DFT results

LiFe2NbO6 in R-3 was studied in r2SCAN+U, where its crystal density equals 4.49 g/cc.
NbSeI3 in P2/c, No. 13 was studied in r2SCAN+D4, where its crystal density equals 5.19 g/cc and its formation energy ΔE_cp relative to the most competing phases equals 4 meV per atom.
Within PBEsol, rock-salt LaP in Fm-3m is found to have a crystal density of 5.280 g/cc, a mean nearest-neighbor separation of 2.989 Å, a lattice parameter a of 5.979 Å and a ⟨d_NN⟩ (P site, 6-fold coordination) of 2.989 Å. As measured, it has a density of 5.18 g/cm³ (cubic) and a = 6.01 Å (rock-salt).
Within r²SCAN, BaSr2Ti2O7 in I4/mmm, No. 139 is found to have a crystal density of 5.41 g/cc, a formation energy ΔE_cp relative to the most competing phases of 3 meV per atom and a cohesive energy (E_coh) of 6.28 eV per atom.